DFT results

According to r²SCAN, AsN6Sb (space group #146) (uniaxial [11-20] strain of +1%) (remark: doubtful) has a direction-averaged optical dielectric constant of 8.948 and a n_avg (long-wavelength limit, mean over directions) of 2.991.
At the GGA-PBEsol level, ordered Mg0.25Hg0.25Zn0.5Te (space group #121) (remark: doubtful) shows a direction-averaged optical dielectric constant of 9.103, a lattice thermal conductivity (κxx + κyy + κzz)/3 at room temperature of 2.511 W/mK, a phonon thermal conductivity κph in the plane normal to c at room temperature of 2.640 W/mK, a c-axis κ_lat at room temperature of 2.252 W/mK, a lattice thermal conductivity (κxx + κyy + κzz)/3 at room temperature with one isotope per element of 2.541 W/mK and a n_avg (long-wavelength limit, mean over directions) of 3.017.